Computed values

We ran DFT (r2SCAN) on Sn$_3$BN$_3$ (#176) and found that its static permittivity that screens a point charge is 24.7.